{"compound": "BaRhPdSi2", "space_group": "I-4m2, tetragonal", "method": "r2SCAN meta-GGA", "DOS at the Fermi level [per eV per atom]": 0.64}
{"compound": "LaPdBi", "space_group": "F-43m, cubic", "method": "HSEsol", "C33 [GPa]": 149, "C44 [GPa]": 35.0, "C66 [GPa]": 35.0}
{"compound": "Ni5RuAl6", "space_group": "Cmmm", "method": "r2SCAN meta-GGA", "average Bader volume of Ni [Å3]": 17.3, "average Bader volume of Ru [Å3]": 24.4, "average Bader volume of Al [Å3]": 5.6}
{"compound": "Ni5Pd2Pt2", "space_group": "C2/m, monoclinic", "method": "r2SCAN meta-GGA", "nearest-neighbour Ni–Pd distance [Å]": 2.51, "nearest-neighbour Ni–Pt distance [Å]": 2.52, "shortest Ni–Ni distance [Å]": 2.53}
{"compound": "CsCaMnCl5", "space_group": "C2/c, monoclinic", "method": "r2SCAN+U+rVV10", "E_form [eV atom⁻¹]": -2.19}
{"compound": "Pb2In3PaTe6", "space_group": "C2/m, monoclinic", "method": "r2SCAN+rVV10", "convex hull distance ΔE_hull [meV atom⁻¹]": 33, "cohesive energy of the solid [eV atom⁻¹]": 3.54, "density ρ [g/cm3]": 7.08, "heat of formation with spin-orbit effects included [eV atom⁻¹]": -0.513}
{"compound": "ordered Mg0.25Zn0.75S", "space_group": "Pm, monoclinic", "method": "r2SCAN meta-GGA", "vib. free energy (50 K) [meV atom⁻¹]": 41, "vib. free energy (100 K) [meV atom⁻¹]": 38, "vib. free energy (200 K) [meV atom⁻¹]": 23, "vib. free energy (298 K) [meV atom⁻¹]": -2, "vib. free energy (600 K) [meV atom⁻¹]": -119, "vib. free energy (1000 K) [meV atom⁻¹]": -333}
{"compound": "InAl3P3Sb", "space_group": "Pm", "method": "HSE06 hybrid DFT", "directionally averaged hole effective mass (harmonic mean) [m_0]": 0.254}
{"compound": "Fm-3m NbC(100) on P-4m2 InGaP2(112) [zincblende (110)]", "method": "r2SCAN+rVV10", "shortest nearest-neighbour distance across the interface [Å]": 2.65, "interface dipole Δ [eV]": -0.96}
{"compound": "Ca3Mg2In", "space_group": "P4/mmm", "method": "r2SCAN meta-GGA", "principal EFG component V_zz at the Mg site [×10²¹ V/m²]": 0.29, "electric field gradient asymmetry η at the magnesium nucleus": 0.00, "absolute value of eQV_zz/h at the magnesium nucleus [MHz]": 1.38, "highest nuclear quadrupole resonance frequency of magnesium [MHz]": 0.413, "principal EFG component V_zz at the In site [×10²¹ V/m²]": -5.45, "electric field gradient asymmetry η at the indium nucleus": 0.00}
{"compound": "SrAg2SnF8", "space_group": "P2/m, monoclinic", "method": "r2SCAN meta-GGA", "Ag root mean square displacement (1D RMSD) at 0 K [Å]": 0.049, "Sr root mean square displacement (1D RMSD) at 0 K [Å]": 0.045, "Sn root mean square displacement (1D RMSD) at 0 K [Å]": 0.038, "F root mean square displacement (1D RMSD) at 0 K [Å]": 0.069}
{"compound": "Rb3GdV2O8", "space_group": "P-3m1, trigonal", "method": "HSE06 hybrid DFT", "theoretical direct band gap [eV]": 5.05}